Calculated properties

DFT-HSE06 run on Y₂SiCl₂ in P3̄m1 finished: calculated band gap = 0.28 eV
DFT-r2SCAN run on Y₇Au₂Te₂ in Imm2 finished: shear modulus = 31.5 GPa, Young's modulus = 81.2 GPa, Poisson ratio = 0.29, density = 6.80 g/cm³, hydrostatic bulk modulus = 63.9 GPa, universal anisotropy index = 0.32